Computed values

Within r2SCAN, Ni7P2Ta (I4/mmm) is found to have a Ta 5d orbital occupancy per atom of 4.1, an occupied Ta 5d band center relative to the Fermi level of -3.84 eV, a Ni 3d orbital occupancy per atom of 8.8, an occupied Ni 3d band center relative to the Fermi level of -2.72 eV, a P 3p orbital occupancy per atom of 3.9 and an occupied P 3p band center relative to the Fermi level of -5.88 eV.
The (11-20) surface of Mg3Y4Bi (R-3m) (10.6 Å film) was studied in r2SCAN+SOC, where its D(E) averaged from about 0.2 eV below to about 0.2 eV above EF equals 0.913 states/eV per atom.
Within r2SCAN, CuNi3Pt4 (P4/mmm) (uniaxially strained by +3% along [001], zero transverse strain) is found to have a net magnetization of 0.53 μB/atom.
Within r2SCAN+rVV10, the Sn(100)–S-terminated Ti2SC(0001) interface is found to have an ideal work of separation of 1.05 J/m², a work of adhesion (capped at twice the metal surface energy) of 1.05 J/m², a θc of 39 deg and a film–substrate separation of 2.64 angstrom.
Ba8PdPtAg2 (P2/m) was studied in r2SCAN, where its Ba 5p orbital occupancy per atom equals 6.0, its occupied Ba 5p band center relative to the Fermi level equals -14.56 eV, its Pd 4d orbital occupancy per atom equals 9.7, its occupied Pd 4d band center relative to the Fermi level equals -2.98 eV, its Pt 5d orbital occupancy per atom equals 9.5 and its occupied Pt 5d band center relative to the Fermi level equals -3.12 eV.
C19H11BrN2O3 (P-1) was studied in r2SCAN+rVV10, where its VB1–VB2 splitting equals 0.05 eV.
C5HfZr5 (C2/m) was studied in r2SCAN, where its CIELAB lightness L* equals 73, its CIELAB red-green coordinate a* equals 3, its CIELAB b* equals 6 and its C* equals 7.
BaAgSbSe3 (C2/c) was studied in r2SCAN+rVV10, where its shortest Ag–Se bond length equals 2.55 angstrom, its shortest Sb–Se bond length equals 2.57 angstrom and its shortest Ba–Se bond length equals 3.29 angstrom.
Within r2SCAN with HSE06 band edges, CuNi on amorphous SiO2 (remark: a learned potential made the glass; doubtful) is found to have a hole injection barrier of 5.05 eV.
Within r2SCAN+DMFT at 600 K with a fixed double counting, Er4MgMn (F-43m) (double counting: fixed, bands: r2scan, kelvin: 600) (remark: 4f levels left out) is found to have a DMFT magnetic-ion character of the band-edge states (lesser of the two edge values, 0 if there is no gap or a broad band defines it) of 0.00 %.
Within r2SCAN, Cs4U2V2O13 (Pmmn) is found to have a bulk elastic modulus of 34 GPa.
AsSSc4Te2 (P2/m) was studied in r2SCAN, where its electric field gradient Vzz at As equals 0.55 ×10²¹ V/m², its asymmetry parameter η of the As EFG tensor equals 0.18, its modulus of the arsenic nuclear quadrupole coupling e²Qq/h equals 4.16 MHz, its maximum arsenic nuclear quadrupole resonance (NQR) frequency equals 2.09 MHz, its electric field gradient Vzz at S equals 0.79 ×10²¹ V/m² and its asymmetry parameter η of the S EFG tensor equals 0.77.
Ga4IrNi3 (I4/mmm) was studied in r2SCAN, where its electric field gradient Vzz at Ga equals 3.77 ×10²¹ V/m², its asymmetry parameter η of the Ga EFG tensor equals 0.10, its modulus of the gallium nuclear quadrupole coupling e²Qq/h equals 15.6 MHz and its maximum gallium nuclear quadrupole resonance (NQR) frequency equals 7.80 MHz.
GaGe2LaO7 (P21/c) was studied in r2SCAN with spin–orbit coupling, where its VB spin splitting equals 0.00 meV, its spin-splitting parameter α of the valence band equals 0.00 eV Å, its conduction band spin-splitting energy equals 0.00 meV and its conduction band spin splitting parameter αc equals 0.00 eV Å.
Within PBEsol, NbRuSi (I4mm) is found to have a D(E) averaged from about 0.2 eV below to about 0.2 eV above EF of 0.618 states/eV per atom, a mean carrier speed at the Fermi energy of 3.832 10⁵ m/s, a Voigt–Reuss–Hill shear modulus of 106.8 GPa, an E_VRH of 278.3 GPa, an elastic constant C11 of 423.9 GPa and an elastic constant C12 of 123.2 GPa.
Within HSE06, PdZn2Zr3 (P4mm) (remark: doubtful: it includes the strain energy of another functional's geometry) is found to have an enthalpy of formation of -0.43 eV per atom.
Within HSE12, MgRh5 (Cmmm) is found to have a volume of 13.8 Å3/atom.
AgPu2Ru (P4/mmm) was studied in r2SCAN, where its Pu 6d orbital occupancy per atom equals 2.3, its occupied Pu 6d band center relative to the Fermi level equals -2.27 eV, its Pu 5f orbital occupancy per atom equals 5.4, its occupied Pu 5f band center relative to the Fermi level equals -1.03 eV, its Ru 4d orbital occupancy per atom equals 7.2 and its occupied Ru 4d band center relative to the Fermi level equals -2.30 eV.
Neutral interstitial strontium (Sr_i) in Ag9SrZn3 (P-1) (26-atom supercell, referenced to the pure elements) was studied in PBEsol (remark: doubtful: the cell, or its vacuum, may be too small for this result), where its formation energy equals 1.80 eV.
Within r2SCAN, BrLa5Sn3 (P63/mcm) is found to have a vibrational free energy at 50 K of 16 meV/atom, a vibrational free energy at 100 K of 8 meV/atom, a vibrational free energy at 200 K of -23 meV/atom, a vibrational free energy at 298 K of -66 meV/atom, a vibrational free energy at 600 K of -243 meV/atom and a vibrational free energy at 1000 K of -537 meV/atom.
Hf3NSn (Cmcm) was studied in PBEsol, where its volume equals 17.2 Å3/atom.
GePb4Se5 (I4) was studied in PBEsol, where its elastic constant C13 equals 11.24 GPa, its elastic constant C33 equals 111.2 GPa, its elastic constant C44 equals 10.23 GPa, its polycrystalline Poisson's ratio ν (Hill average) equals 0.289, its polycrystalline longitudinal elastic wave velocity vl equals 3.238 km/s and its vt (polycrystal) equals 1.765 km/s.
NiO6OsRa (P312) was studied in r2SCAN+U, where its mn* parallel to the (001) plane equals 1.1 mₑ and its electron effective mass along c equals 1.5 mₑ.
Electrons in the conduction band of AgP2 (P21/c) was studied in HSE06 with spin–orbit coupling, where its largest ratio of power factor to scattering time at 300 K with a thermopower of at least 100 μV/K in magnitude equals 5.5 ×10¹⁰ W/(m K² s).